DFT results

When Sc5Zn4Al (space group P4/mmm, No. 123) is calculated with DFT-r2SCAN, the NN Sc–Zn separation is 2.87 Å and the NN Sc–Al separation is 2.94 Å.

When Ti3TeS5 (space group P3m1) is calculated with r2SCAN+rVV10, the NN Ti–S separation is 2.37 Å and the NN Ti–Te separation is 2.77 Å.

We ran DFT-r2SCAN on ThCoSi3 (space group I4mm, No. 107) and found that its NN Co–Si separation is 2.27 Å and its NN Th–Si separation is 3.04 Å.

We ran DFT-r2SCAN on V4Mo3Cr2 (space group C2/m, No. 12) and found that its NN V–Cr separation is 2.54 Å, its NN Mo–Cr separation is 2.57 Å and its NN V–Mo separation is 2.60 Å.

When Y2NiOs3 (space group R-3m) is calculated with DFT-r2SCAN, the Os–Os nearest-neighbor distance is 2.61 Å, the NN Ni–Os separation is 2.66 Å and the NN Y–Ni separation is 3.07 Å.

When Cs6PaO6 (space group R-3, No. 148) is calculated with r2SCAN+rVV10, the NN Pa–O separation is 2.17 Å and the NN Cs–O separation is 2.83 Å.

We ran DFT-r2SCAN on Na4CdSi2Se6 (space group C2, No. 5) and found that its NN Si–Se separation is 2.27 Å, its NN Cd–Se separation is 2.81 Å and its NN Na–Se separation is 2.90 Å.

We ran r2SCAN+rVV10 on PuSbI6 (space group C2, No. 5) and found that its NN Sb–I separation is 3.03 Å and its NN Pu–I separation is 3.09 Å.

When CsTlNpF6 (space group P312) is calculated with r2SCAN+U, the NN Np–F separation is 2.18 Å, the NN Tl–F separation is 2.78 Å and the NN Cs–F separation is 3.03 Å.

We ran DFT-r2SCAN on Ba12Au6Zn (space group Im-3) and found that its Au–Au nearest-neighbor distance is 2.95 Å, its NN Ba–Au separation is 3.21 Å and its NN Ba–Zn separation is 4.15 Å.

When CsCaCuH4 (space group P21/m, No. 11) is calculated with DFT-r2SCAN, the NN Cu–H separation is 1.61 Å, the NN Ca–H separation is 2.38 Å and the NN Cs–H separation is 2.97 Å.

When Li2V2(PO4)3 (space group P21/c) is calculated with r2SCAN+U, the NN P–O separation is 1.51 Å, the NN V–O separation is 1.84 Å and the NN Li–O separation is 1.88 Å.